Simulation summary

- Mn8Si2B3 (space group Pmmn): DFT-r2SCAN bulk modulus 153 GPa
- Pd3Cu2Au4 (space group C2/m): DFT-r2SCAN ρλ along the worst axis 13.4 ×10⁻¹⁶ Ω m²
- BaMg2In2 (space group P4/mmm): DFT-r2SCAN unscreened plasma energy of the conduction electrons 4.69 eV, minimum Drude plasma frequency over polarization directions 4.39 eV, lowest plasmon frequency 9.94 eV, −ε_1/ε_2 at 633 nm 0.87, solar absorptance of an opaque sample 37 %, T_lum (film thickness 10 nm) 39 %
- ZnIn2TeS3 (space group P1): r2SCAN+SOC undoped thermopower at 900 K with ∇T along the direction of best electrical conduction -210 μV/K, intrinsic thermopower along the second most conductive direction at 900 K -594 μV/K, undoped Seebeck coefficient along the third-best conducting direction at 900 K -818 μV/K
- beta-indium(II) selenide: r2SCAN+rVV10 rms displacement of In along c at 298 K 0.141 Å, √⟨u_⊥c²⟩ of In at 298 K 0.116 Å, rms displacement of Se along c at 298 K 0.135 Å, √⟨u_⊥c²⟩ of Se at 298 K 0.111 Å
- Cu2Mg2(SO4)3 (space group Pbcn): derived from HSE06, and from the study of self-trapping (r2SCAN, with the carrier's self-interaction removed), with any spin-orbit correction computed energy gap, corrected for any spin-orbit coupling, minus the depth of the self-trapped hole (STH) state measured from the VBM 2.23 eV
- kyanite-type Al2GeO5, Mg at the Al position (Mg(Al)), site 2i at 0.45 0.71 0.7: r2SCAN with HSE06 band edges (remark: further charges may be stable) (0/−1) defect level above the top of the valence band 1.31 eV, (0/−1) defect level below the bottom of the conduction band 4.72 eV
- HfNbO4 (space group P21/c), no spin: DFT-r2SCAN heat of formation -3.27 eV atom⁻¹
- Ia-3d Y3Al5O12(110) contacted by Pnma NiSi(001): r2SCAN+rVV10 with HSE06 band edges (remark: this method failed a lab check: a barrier's change between two metals on one substrate) electron Schottky barrier 1.99 eV, hole Schottky barrier 4.26 eV
- Ti6CoCu (space group I4/mmm), (100) slab, 4.2 Å film: DFT-HSE06 (remark: doubtful: it includes the strain energy of another functional's geometry) surface formation energy 1.80 J/m²
- K2VF6 (space group C2/m): r2SCAN+U N_v at room temperature 3.4e+20 cm⁻³, splitting between the top valence band and the next same-spin band 2.74 eV, energy distance to the opposite-spin VBM 2.74 eV
- Tl2MnF5·H2O (space group Cmcm), (010) slab, top layer O, then 2 H, 2 F, 2 Tl and Mn2F6: r2SCAN+U+rVV10 change in distance of the outermost O atoms from the slab midplane on relaxation -0.15 Å
- copper zinc silicon selenide (space group I-42m): DFT-r2SCAN electron Fröhlich parameter α_e 0.200, polaron binding energy for electrons 6.0 meV, polaron-renormalized electron effective mass 0.13 mₑ, Frohlich coupling strength for holes 0.436, binding energy of the hole polaron 13 meV, hole polaron effective mass 0.68 mₑ
- NiPS4 (space group C2/m): r2SCAN+rVV10 net magnetisation M of the isolated layer 0.99 μB per formula unit, layer thickness z_max − z_min from atomic coordinates 2.61 Å, stacking period per layer in the parent crystal 5.71 Å, d_min (interlayer, atom to atom) 3.63 Å
- HfTi2Sn3B2O9N2 (space group P312): DFT-r2SCAN D_calc 4.49 g/cc, decomposition energy ΔE_d (compound minus competing phases) 58 meV per atom, cohesive energy (E_coh) 6.17 eV atom⁻¹
- In2VTe4 (space group P-3m1), at 600 K: r2SCAN+rVV10 Λ_median of heat-carrying phonons 28 nm, median speed of heat-carrying phonons 1.6 km/s, median lifetime of heat-carrying phonons 18 ps